First-principles data

When Y2O2(SeO4) (space group I41/acd) is calculated with r²SCAN, the Δa/a0 in percent at a ΔV/V0 of 1% is 0.36 and the percentage change in lattice constant c for a volume change of 1% is 0.28. We ran HSE on a neutral Sn antisite on the In site in Au4Ag5InSn2 (space group P3m1) (calculated in a cell of 48 atoms) and found that its electronic DOS in a window of about ±0.4 eV centered on the Fermi energy is 0.268 states/eV per atom.